Crystal; Symmetry; Functional; Result
Y2Si2O7; Pnma; r²SCAN; "1D u_rms(Y) at 298 K 0.067 angstrom; 1D u_rms(Si) at 298 K 0.063 angstrom; 1D u_rms(O) at 298 K 0.084 angstrom"
CuAlS2; P-4m2; r²SCAN; "1D u_rms(Cu) at 298 K 0.120 angstrom; 1D u_rms(Al) at 298 K 0.090 angstrom; 1D u_rms(S) at 298 K 0.089 angstrom"
NASICON-type AgHf₂(PO₄)₃; -; r²SCAN; "1D u_rms(Ag) at 298 K 0.327 angstrom; 1D u_rms(Hf) at 298 K 0.069 angstrom; 1D u_rms(P) at 298 K 0.074 angstrom; 1D u_rms(O) at 298 K 0.114 angstrom"
Sr₂CuO₂Cl; No. 166; r²SCAN; "1D u_rms(Sr) at 298 K 0.104 angstrom; 1D u_rms(Cu) at 298 K 0.113 angstrom; 1D u_rms(O) at 298 K 0.108 angstrom; 1D u_rms(Cl) at 298 K 0.120 angstrom"
CuAu₂F₈; No. 14; r²SCAN; "1D u_rms(Cu) at 298 K 0.116 angstrom; 1D u_rms(Au) at 298 K 0.110 angstrom; 1D u_rms(F) at 298 K 0.143 angstrom"
Ba₂La₂O₅; No. 62; r²SCAN; "1D u_rms(Ba) at 298 K 0.108 angstrom; 1D u_rms(La) at 298 K 0.092 angstrom; 1D u_rms(O) at 298 K 0.125 angstrom"
MnHf₄(PO₄)₆; No. 148; r²SCAN+U; "1D u_rms(Mn) at 298 K 0.113 angstrom; 1D u_rms(Hf) at 298 K 0.067 angstrom; 1D u_rms(P) at 298 K 0.072 angstrom; 1D u_rms(O) at 298 K 0.107 angstrom"
CrAsSe; No. 198; r²SCAN; "1D u_rms(Cr) at 298 K 0.071 angstrom; 1D u_rms(As) at 298 K 0.074 angstrom; 1D u_rms(Se) at 298 K 0.073 angstrom"
AgHg₂PO₄; No. 55; r²SCAN; "1D u_rms(Ag) at 298 K 0.132 angstrom; 1D u_rms(Hg) at 298 K 0.125 angstrom; 1D u_rms(P) at 298 K 0.086 angstrom; 1D u_rms(O) at 298 K 0.115 angstrom"
SrPbCdO₂Br₂; No. 8; r²SCAN; "1D u_rms(Sr) at 298 K 0.115 angstrom; 1D u_rms(Pb) at 298 K 0.108 angstrom; 1D u_rms(Cd) at 298 K 0.129 angstrom; 1D u_rms(O) at 298 K 0.110 angstrom; 1D u_rms(Br) at 298 K 0.134 angstrom"
Cs₂TiOF₄; No. 63; r²SCAN; "1D u_rms(Cs) at 298 K 0.149 angstrom; 1D u_rms(Ti) at 298 K 0.124 angstrom; 1D u_rms(O) at 298 K 0.187 angstrom; 1D u_rms(F) at 298 K 0.201 angstrom"
Ba₂IrO₄; No. 142; r²SCAN; "1D u_rms(Ba) at 298 K 0.083 angstrom; 1D u_rms(Ir) at 298 K 0.059 angstrom; 1D u_rms(O) at 298 K 0.102 angstrom"
RbLi(NH₂)₂; No. 62; r²SCAN+rVV10; "1D u_rms(Rb) at 298 K 0.144 angstrom; 1D u_rms(Li) at 298 K 0.132 angstrom; 1D u_rms(N) at 298 K 0.137 angstrom; 1D u_rms(H) at 298 K 0.228 angstrom"
CsK2Sc(PO4)2; P-3m1; r²SCAN; "1D u_rms(Cs) at 298 K 0.116 angstrom; 1D u_rms(K) at 298 K 0.127 angstrom; 1D u_rms(Sc) at 298 K 0.074 angstrom; 1D u_rms(P) at 298 K 0.072 angstrom; 1D u_rms(O) at 298 K 0.119 angstrom"
LaPd₂Ga₂; No. 129; r²SCAN; "1D u_rms(La) at 298 K 0.113 angstrom; 1D u_rms(Pd) at 298 K 0.125 angstrom; 1D u_rms(Ga) at 298 K 0.123 angstrom"
ordered Ba₀.₅Sr₀.₅As₂; No. 6; r²SCAN+rVV10; "1D u_rms(Ba) at 298 K 0.102 angstrom; 1D u_rms(Sr) at 298 K 0.103 angstrom; 1D u_rms(As) at 298 K 0.109 angstrom"
Y4ZrN5; I4/m; r²SCAN; "1D u_rms(Y) at 298 K 0.055 angstrom; 1D u_rms(Zr) at 298 K 0.065 angstrom; 1D u_rms(N) at 298 K 0.068 angstrom"
pyrochlore Pt₂In₂O₇; -; r²SCAN; "1D u_rms(Pt) at 298 K 0.044 angstrom; 1D u_rms(In) at 298 K 0.065 angstrom; 1D u_rms(O) at 298 K 0.067 angstrom"
dilead molybdate (Pb₂MoO₅); No. 12; r²SCAN; "1D u_rms(Pb) at 298 K 0.122 angstrom; 1D u_rms(Mo) at 298 K 0.112 angstrom; 1D u_rms(O) at 298 K 0.160 angstrom"
Zn₂OSe; No. 122; r²SCAN; "1D u_rms(Zn) at 298 K 0.098 angstrom; 1D u_rms(O) at 298 K 0.086 angstrom; 1D u_rms(Se) at 298 K 0.089 angstrom"
RbLiCrO4; P31c; r²SCAN; "1D u_rms(Rb) at 298 K 0.145 angstrom; 1D u_rms(Li) at 298 K 0.136 angstrom; 1D u_rms(Cr) at 298 K 0.109 angstrom; 1D u_rms(O) at 298 K 0.158 angstrom"
Zr9Mo4Co; P63/mmc; r²SCAN; "1D u_rms(Zr) at 298 K 0.081 angstrom; 1D u_rms(Mo) at 298 K 0.072 angstrom; 1D u_rms(Co) at 298 K 0.087 angstrom"
CuRhSnSe₄; No. 74; r²SCAN; "1D u_rms(Cu) at 298 K 0.114 angstrom; 1D u_rms(Rh) at 298 K 0.070 angstrom; 1D u_rms(Sn) at 298 K 0.089 angstrom; 1D u_rms(Se) at 298 K 0.081 angstrom"
Ba6TeSe5; C2/m; r²SCAN+rVV10; "1D u_rms(Ba) at 298 K 0.107 angstrom; 1D u_rms(Te) at 298 K 0.107 angstrom; 1D u_rms(Se) at 298 K 0.111 angstrom"